Calculated properties

AgSn(SO4)2 (space group R-3) by r2SCAN meta-GGA → formation energy relative to the convex hull 108 meV/atom, atomization energy per atom 4.13 eV atom⁻¹, crystallographic density Dx 4.59 g/cc, ΔEf with SOC -1.227 eV atom⁻¹